First-principles data

amorphous Sb45Ge25Te16Se14
functional: r²SCAN+rVV10
remark: a learned potential made the glass
mass density: 5.664 g cm⁻³
Young's modulus E: 31.617 GPa
mean number of nearest neighbours: 3.033
bond length (mean): 2.719 angstrom
energy of formation from the elements: 0.043 eV atom⁻¹

glassy 78.7HfO₂-9.3La₂O₃-12TiO₂ (mol%)
functional: r²SCAN+rVV10
remark: a learned potential made the glass
mass density: 8.275 g cm⁻³
Young's modulus E: 126.620 GPa
⟨CN_cation⟩: 6.383
bond length (mean): 2.170 angstrom
energy of formation from the elements: -3.707 eV atom⁻¹

titanium cobalt ruthenium boride TiCoRu₂B (P4/mbm, No. 127)
functional: r2SCAN
ρ: 8.95 g cm⁻³
energy relative to the most stable decomposition products: 20 meV atom⁻¹
cohesive energy per atom: 6.13 eV atom⁻¹
DOS at the Fermi level: 0.45 per eV per atom

amorphous Ta55Al18Nb16Hf11 oxide
functional: r²SCAN+rVV10
remark: a learned potential made the glass
mass density: 6.59 g cm⁻³